Compound	Symmetry	Theory	Result
InAl3O6	Cm, no. 8	PBE+D3(BJ)	unit cell volume 213.8 Å³; number of formula units Z 2
MnTiN	P4/nmm	DFT (r2SCAN)	conventional cell volume (Z = 4) 134.9 Å³
CsCdAuS2	Cmme, no. 67	LAK	unit-cell volume (Z = 4) 602.2 Å³
NaCl-type strontium monotelluride	-	revPBE	unit cell volume (8 atoms) 311.6 Å³
EuGe2-type strontium digermanide	-	PBE0	unit cell volume (3 atoms) 76.02 Å³; volume per atom 25.34 Å³
Cs5AsSe4F2	Amm2, no. 38	r2SCAN+rVV10	unit cell volume 912.7 Å³; number of atoms in the cell 24
KNaMg2Bi2	P4mm, no. 99	r2SCAN+SOC	cell volume V 189.3 Å³; number of atoms in the cell 6
Mo2TaV3C4	P-3m1, no. 164	DFT (PBEsol)	unit cell volume (10 atoms) 112.5 Å³
TiWGe	P4/nmm, no. 129	DFT (PBEsol)	volume of the unit cell (Z = 2) 95.23 Å³
Si3CGe2	I-4m2, no. 119	DFT (PBEsol)	cell volume V 211.5 Å³; number of formula units Z 2
Co3RhSi8	P422, no. 89	DFT (r2SCAN)	unit-cell volume (Z = 1) 149.1 Å³
Ba3ZnSb2O9	P63/mmc	r2SCAN+D4	volume of the unit cell 428.1 Å³; number of formula units Z 2
BaPd2Al	Pmmn, no. 59	DFT (PBEsol)	unit-cell volume 186.3 Å³; number of atoms in the cell 8
K5AuPAs	P6_3mc, no. 186	PET-MAD-S 1.6+D3(BJ) (machine-learned potential)	unit-cell volume 517.8 Å³; number of atoms in the cell 16
Na2ZnSnS4	I-42m, no. 121	PET-OMAD-S+D3(BJ) (machine-learned potential)	unit cell volume 378.1 Å³; number of atoms in the cell 16; volume per atom 23.63 Å³
BaPbZr2O6	Fm-3m, no. 225	DFT (PBEsol)	unit cell volume 576.5 Å³; number of formula units Z 4